DFT results

Formula, Space group, Functional, Remark, Net moment per formula unit [μB]
WRuCo2, "I-4m2, tetragonal", DFT (LDA), another spin order may be lower, 0.93
Hf23Ti8MoO64, Cm, DFT-r2SCAN, the magnetic order is undecided, 2.00
Mn2NiCuN, "P4/mmm, tetragonal", DFT-r2SCAN, -, 0.00
BaPbLaI7, "C2/m, monoclinic", DFT-r2SCAN, -, 0.00